## V4Si2CN [P-3m1]
r²SCAN results
DOS(E_F): 0.66 per eV per atom

## LaPdPt [#63]
r²SCAN results
DOS(E_F): 0.31 per eV per atom

## TiMn3Ir2Al2 [#115]
r²SCAN results
DOS(E_F): 0.50 per eV per atom

## La4Ni6Al23 [#12]
r²SCAN results
DOS(E_F): 0.26 per eV per atom

## Ca3Pt7Au2 [R-3m]
r²SCAN results
DOS(E_F): 0.62 per eV per atom

## hexagonal MnSb
r²SCAN results
DOS(E_F): 0.41 per eV per atom

## Co3Ni2 [P4/mmm]
r²SCAN results
DOS(E_F): 0.68 per eV per atom

## LaW2B6 [#71]
r²SCAN results
DOS(E_F): 0.27 per eV per atom